compound & symmetry & system & functional & a-axis phonon thermal conductivity κ_ph [W m⁻¹ K⁻¹] & κ_lat (b axis) [W m⁻¹ K⁻¹] & κ_L,c [W m⁻¹ K⁻¹] \\
\hline
YScO2S & P4mm, No. 99 & at a temperature of 600 K & r²SCAN & 7.7 & 7.7 & 4.8 \\
BiCuO3 & Pnma, No. 62 & at a temperature of 600 K & r²SCAN & 1.9 & 3.4 & 1.8 \\